Computed values

- Ta2RhPt (Cmmm, #65): r2SCAN maximum ρλ over the transport axes 7.63 ×10⁻¹⁶ Ω m²
- Cu2Zn3Ga (C2/m): r2SCAN maximum ρλ over the transport axes 16.2 ×10⁻¹⁶ Ω m²
- CaLaPd2Zn2 (P-3m1, #164): r2SCAN maximum ρλ over the transport axes 21.0 ×10⁻¹⁶ Ω m²
- Mg8Ni2Pd (C2/m, #12): r2SCAN maximum ρλ over the transport axes 14.9 ×10⁻¹⁶ Ω m²
- Sn2Se3 (R-3c, #167): r2SCAN+rVV10 maximum ρλ over the transport axes 36.0 ×10⁻¹⁶ Ω m²
- NbCuGe2 (P4/nmm, #129): r2SCAN maximum ρλ over the transport axes 54.7 ×10⁻¹⁶ Ω m²
- LaNiSb2 (I4/mmm): r2SCAN maximum ρλ over the transport axes 55.7 ×10⁻¹⁶ Ω m²
- Ta4NbB6 (Cmmm, #65): r2SCAN maximum ρλ over the transport axes 15.0 ×10⁻¹⁶ Ω m²
- LaYNi2Ga2 (P-3m1, #164): r2SCAN maximum ρλ over the transport axes 14.3 ×10⁻¹⁶ Ω m²
- In3Ga8Sn3 (Immm, #71): r2SCAN maximum ρλ over the transport axes 14.8 ×10⁻¹⁶ Ω m²
- In3BiTe (P21/m): r2SCAN+rVV10 maximum ρλ over the transport axes 575 ×10⁻¹⁶ Ω m²
- ZrTaSe4 (P2/m): r2SCAN+rVV10 maximum ρλ over the transport axes 205 ×10⁻¹⁶ Ω m²
- PdIn2Ga3 (P63/mmc, #194): r2SCAN maximum ρλ over the transport axes 16.0 ×10⁻¹⁶ Ω m²
- HfRhIrGa (I-4m2, #119): r2SCAN maximum ρλ over the transport axes 98.4 ×10⁻¹⁶ Ω m²
- Sc2ZrPt9 (P4/mmm, #123): r2SCAN maximum ρλ over the transport axes 15.9 ×10⁻¹⁶ Ω m²
- Zn7Ga (I4/mmm, #139): r2SCAN maximum ρλ over the transport axes 6.53 ×10⁻¹⁶ Ω m²
- Ca3ZnAl3Si2 (P-62m): r2SCAN maximum ρλ over the transport axes 26.6 ×10⁻¹⁶ Ω m²
- Ca2IrPd3Si4 (P-4m2, #115): r2SCAN maximum ρλ over the transport axes 40.4 ×10⁻¹⁶ Ω m²
- Y3RhPt (P21/c, #14): r2SCAN maximum ρλ over the transport axes 31.8 ×10⁻¹⁶ Ω m²
- MoPt2Ge2Si (Pmc21, #26): r2SCAN maximum ρλ over the transport axes 54.4 ×10⁻¹⁶ Ω m²
- Y4NiSeS2 (P2/m, #10): r2SCAN maximum ρλ over the transport axes 27.8 ×10⁻¹⁶ Ω m²
- WNi2Rh (Pmmn, #59): r2SCAN maximum ρλ over the transport axes 18.8 ×10⁻¹⁶ Ω m²
- Pd4Ga3 (R-3, #148): r2SCAN maximum ρλ over the transport axes 20.8 ×10⁻¹⁶ Ω m²
- ZnGa3Al (P-1, #2): r2SCAN maximum ρλ over the transport axes 10.9 ×10⁻¹⁶ Ω m²